First-principles data

r2SCAN+rVV10 run on Pu2MgRb2S6 (space group No. 12) finished: electron effective mass = 14.00 electron masses
DFT-PBEsol run on Li2ZnBr2I2 (space group P1) finished: electron effective mass = 0.36 electron masses
DFT (r2SCAN) run on apatite-type V3Sr5O12Br finished: electron effective mass = 14.00 electron masses
r2SCAN+rVV10 run on HgAg2SCl2 (space group No. 36) finished: electron effective mass = 0.36 electron masses
r2SCAN+rVV10 run on RhSF (space group No. 156) finished: electron effective mass = 1.60 electron masses
TASK run on CaSrBaF6 (space group No. 44) finished: electron effective mass = 2.13 electron masses
DFT (r2SCAN) run on Ca7MgSi4 (space group P-43m) finished: electron effective mass = 0.57 electron masses
r2SCAN+rVV10 run on Cs3Rb2KH6 (space group C2/m) finished: electron effective mass = 0.51 electron masses
r2SCAN+rVV10 run on Ag2TlKBr6 (space group No. 146) finished: electron effective mass = 0.53 electron masses
r2SCAN+rVV10 run on C20H18N2O8 (space group No. 2) finished: electron effective mass = 5.90 electron masses
WC run on LaKO2 (space group No. 194) (remark: doubtful) finished: electron effective mass = 0.50 electron masses
DFT (r2SCAN) run on GaInZnSe3Te (space group No. 1), [100] axis strained uniaxially by +1.2% finished: electron effective mass = 0.16 electron masses